Calculated properties

Within DFT (r2SCAN), Ca2B2O5 [P212121] is found to have an rms displacement u<sub>rms</sub> of Ca along [100] at T = 298 K of 0.082 angstrom, an rms displacement of Ca along the b axis at 298 K of 0.084 angstrom, a root mean square atomic displacement (Ca, ∥ c, 298 K) of 0.082 angstrom, an rms displacement u<sub>rms</sub> of B along [100] at T = 298 K of 0.088 angstrom, an rms displacement of B along the b axis at 298 K of 0.076 angstrom and a root mean square atomic displacement (B, ∥ c, 298 K) of 0.077 angstrom.
Within DFT (r2SCAN), TiMoIr6 [P4/mmm] is found to have a L* of 85, a color coordinate a* of 0.00, a b* (CIELAB color) of -1 and a C*<sub>ab</sub> of 1.